Simulation summary

We ran HSE on orthorhombic HfZrCN (Pmma, No. 51) and found that its density of states within about 0.2 eV of the Fermi level is 0.297 states/eV per atom.

We ran GGA-PBEsol on CrB-type NbB (Cmcm) (+3% biaxial strain in the (010) plane) and found that its lowest optical phonon at the zone centre (negative if imaginary) is 203.6 cm⁻¹.

When tetragonal LaMgPd6 (P4/mmm, No. 123) is calculated with r²SCAN, the nearest neighbours (Mg–Pd) is 2.76 Å, the nearest neighbours (Pd–Pd) is 2.76 Å and the nearest neighbours (La–Pd) is 2.92 Å.

We ran r²SCAN on tetragonal Ba2Au4In2Al (I4/mmm, No. 139) and found that its absorption of a small sphere in water (400 to 700 nm) is 26 μm²/μm³ and its absorption of a small sphere in water (700 to 1350 nm) is 5.0 μm²/μm³.

When TaCu2 (I4/mmm) is calculated with BEEF-vdW, the lowest optical phonon at the zone centre (negative if imaginary) is 132.7 cm⁻¹.

We ran r²SCAN on monoclinic CaCuAs2O7 (P2_1/c, No. 14) and found that its distance to the next valence band of its spin is 0.00 eV.

We ran GGA-PBEsol on an Au-for-Pt substitution (Au_Pt) in cubic Laves phase PuPt2 (1 in 16) and found that its lattice constant a is 7.618 Å, its mean distance from the doped site to its 6 nearest neighbours is 2.707 Å and its change in volume per atom is 0.668 %.

We ran r2SCAN+rVV10 on rhombohedral Mo2S5 (R-3m, No. 166) and found that its calculated band gap is 0.00 eV.

When K3Ce2AcSe6 (C2/m) is calculated with r2SCAN+rVV10 shifted to the HSE06 gap, the onset of direct absorption at 1 per μm is 3.31 eV, the calculated onset above band gap is 0.21 eV, the onset of direct absorption at 10 per μm is 5.11 eV, the direct absorption at 589 nm is 0.00 per μm and the efficiency of an ideal solar cell 0.5 μm thick by direct absorption is 1.1 %.

When SrMgAg (P-62m) is calculated with r²SCAN, the energy of formation is -0.22 eV per atom.

We ran r²SCAN on TiTaAlC (P-3m1) and found that its mean Bader basin volume (Ti) is 10.0 Å³, its mean Bader basin volume (Ta) is 15.3 Å³, its mean Bader basin volume (Al) is 19.1 Å³ and its mean Bader basin volume (C) is 11.9 Å³.

When hexagonal YCo(CN)6 (P6_3/mmc, No. 194) is calculated with r²SCAN, the energy of formation is -0.14 eV per atom.